Computed values

triclinic NiCr2O7 (P-1, #2), temperature: 300 by Boltzmann equation in r2SCAN+U => average frequency-normalised phonon broadening at 300 K from r2SCAN+U Boltzmann transport calculations 3.55 %, wave-like tunneling fraction of the lattice thermal conductivity at 300 K from the Boltzmann transport equation with r2SCAN+U 17.26 %